Computed values

GdCl3 (space group P63/m)
functional: MACE-MPA-0 (machine-learned potential)
unit cell volume: 203.1 Å³
number of atoms in the cell: 8

CaLaTi₂O₆ (calcium lanthanum titanium oxide) (space group R32)
functional: r2SCAN
unit cell volume (hexagonal axes, Z = 3): 352.6 Å³
volume per atom: 11.75 Å³

BaAg₂O₂ (barium silver oxide) (space group I4₁/amd)
functional: r2SCAN
volume of the unit cell (20 atoms): 370.8 Å³

Sb₂OCl₈ (space group P1)
functional: r2SCAN+D4
unit cell volume (Z = 1): 298.8 Å³

InRuAs (indium ruthenium arsenide) (space group P-62m)
functional: TM
unit-cell volume (9 atoms): 153.9 Å³

Mg-Pd compound Mg₅Pd (space group P-62m)
functional: r2SCAN
volume of the unit cell (Z = 1): 116.6 Å³

Cd₂STe (space group R-3m)
functional: PET-OMAD-S (machine-learned potential)
volume of the unit cell (hexagonal axes, 12 atoms): 278.9 Å³

hexagonal lanthanum(III) bromide (space group P6₃/m)
functional: r2SCAN
unit cell volume: 254.6 Å³
number of formula units Z: 2

Fe₈SbAs₃ (space group I4mm)
functional: SevenNet-l3i5 (machine-learned potential)
remark: doubtful: it relaxed to a cell whose proportions differ from the given one's by over 8%
conventional cell volume: 318.9 Å³
number of formula units Z: 2
volume per atom: 13.29 Å³

MgZnCuInS4 (space group I-4)
functional: PBEsol
volume of the conventional unit cell: 332.5 Å³
number of atoms in the cell: 16

hafnium mononitride (space group P6₃/mmc)
functional: r2SCAN
unit-cell volume: 46.20 Å³
number of atoms in the cell: 4
volume per atom: 11.55 Å³

CdFeF4 (space group I41/a)
functional: r2SCAN+U
cell volume: 299.3 Å³
number of formula units Z: 4